compound & case & functional & remark & mean lattice thermal conductivity in r2SCAN+U at 300 K [W/(m K)] & lattice thermal conductivity in its worst direction at 300 K by the Boltzmann equation in r2SCAN+U [W/(m K)] & ratio of the best direction's lattice thermal conductivity to the worst's at 300 K by the Boltzmann equation in r2SCAN+U \\
\hline
γ-dinickel orthosilicate & temperature: 300 & Boltzmann equation in r2SCAN+U & without scattering by spins & 28.2 & 28.15 & 1.00 \\